Crystal  Symmetry  System  Method  Remark  Result
Ta2AuAl  I4/mmm  (100) surface, 7.8 Å film  DFT (PBEsol)  -  calculated band gap 0.00 eV
trigonal potassium hexafluorotitanate  P3̄m1  hole transport  r²SCAN + spin-orbit coupling  The holes are so heavy that they may hop rather than move in bands, which the calculation assumes  largest ratio of power factor to scattering time at room temperature 16 ×10¹⁰ W/(m K² s); largest ratio of power factor to scattering time at 600 K 18 ×10¹⁰ W/(m K² s); largest ratio of power factor to scattering time at 900 K 19 ×10¹⁰ W/(m K² s)